Calculated properties

| formula | symmetry | theory | total magnetic moment per formula unit [μB] |
|---|---|---|---|
| Ca1 Na1 O4 Sb1 | P2/m, No. 10 | r²SCAN | 0.00 |